* TiF4 [C2/c, #15]: r2SCAN+rVV10 number of 3d electrons per titanium atom in filled states 1.8, mean energy of the filled titanium 3d states measured from the valence band edge -2.32 eV, number of 2p electrons per fluorine atom in filled states 5.5, mean energy of the filled fluorine 2p states measured from the valence band edge -1.39 eV